{"formula": "sinoite (Si₂N₂O)", "case": "Al–C defect pair (Al_Si–C_N)", "xc": "HSE06", "remark": "the host may rearrange around Al_Si–C_N(+2)", "(+2/0) CTL above the VBM [eV]": 0.96, "(+2/0) CTL below the CBM [eV]": 5.65}
{"formula": "orthorhombic SrO₃", "sg": "Aea2", "case": "Sr vacancy", "xc": "r²SCAN with HSE06 band edges", "remark": "further charges may be stable", "(+1/0) CTL above the VBM [eV]": 0.73, "(+1/0) CTL below the CBM [eV]": 3.76}
{"formula": "CaAl2Si2-type BaCd₂As₂", "case": "In-on-Cd substitution", "xc": "DD-RSH-CAM", "(+1/0) CTL above the VBM [eV]": 1.04, "(+1/0) CTL below the CBM [eV]": 0.00}
{"formula": "hexagonal Na₆MgS₄", "sg": "P6₃mc", "case": "S interstitial", "xc": "r²SCAN with HSE06 band edges", "(-1/-2) CTL above the VBM [eV]": 2.57, "(-1/-2) CTL below the CBM [eV]": 0.99}
{"formula": "triclinic ordered CaZr₀.₅Ti₀.₅SiO₅", "sg": "P-1", "case": "Al-on-Zr substitution", "xc": "HSE06", "(+1/0) CTL above the VBM [eV]": 1.27, "(+1/0) CTL below the CBM [eV]": 3.75, "(0/-1) CTL above the VBM [eV]": 1.36, "(0/-1) CTL below the CBM [eV]": 3.65}
{"formula": "tetragonal ordered BeGe₀.₅Si₀.₅P₂", "sg": "I-4", "case": "Be vacancy, 2c site (0, 0.5, 0.25)", "xc": "HSE06", "remark": "further charges may be stable", "(+2/0) CTL above the VBM [eV]": 0.42, "(+2/0) CTL below the CBM [eV]": 1.16, "(0/-1) CTL above the VBM [eV]": 0.56, "(0/-1) CTL below the CBM [eV]": 1.02, "(-1/-2) CTL above the VBM [eV]": 0.98, "(-1/-2) CTL below the CBM [eV]": 0.60}
{"formula": "alpha-TeO2", "sg": "P41212", "case": "Sb on Te's site", "xc": "r²SCAN with HSE06 band edges", "(0/-1) CTL above the VBM [eV]": 1.22, "(0/-1) CTL below the CBM [eV]": 2.94}
{"formula": "orthorhombic ordered Sn₀.₈₇₅Ge₀.₁₂₅O₂", "sg": "Immm", "case": "F-on-O substitution, crystallographic site 8l, atomic coordinates 0, 0.19, 0.38", "xc": "r²SCAN with HSE06 band edges", "(+1/0) CTL above the VBM [eV]": 2.81, "(+1/0) CTL below the CBM [eV]": 0.02}
{"formula": "distorted-rutile NbO₂", "sg": "I4₁/a", "case": "O vacancy, Wyck. 16f, x/a = 0.12, y/b = 0.01, z/c = 0.26", "xc": "DD-RSH-CAM", "remark": "further charges may be stable; The perfect crystal gains by a distortion that a defect or a carrier set off in another calculation, so it is probably unstable at 0 K, and these numbers are for the undistorted form", "(-1/-2) CTL above the VBM [eV]": 1.38, "(-1/-2) CTL below the CBM [eV]": 0.14}
{"formula": "chalcopyrite ZnSnP₂", "case": "Li-on-Zn substitution", "xc": "r²SCAN with HSE06 band edges", "(0/-1) CTL above the VBM [eV]": 0.04, "(0/-1) CTL below the CBM [eV]": 1.63}
{"formula": "tetragonal Sr₄As₂O", "sg": "I4/mmm", "case": "O on the As site", "xc": "HSE06", "(+1/0) CTL above the VBM [eV]": 1.39, "(+1/0) CTL below the CBM [eV]": 0.44, "(0/-1) CTL above the VBM [eV]": 1.82, "(0/-1) CTL below the CBM [eV]": 0.01}
{"formula": "tetragonal ordered ZnTe₀.₂Se₀.₈", "sg": "I-4m2", "case": "Te vacancy", "xc": "r²SCAN with HSE06 band edges", "(+2/0) CTL above the VBM [eV]": 0.99, "(+2/0) CTL below the CBM [eV]": 1.08}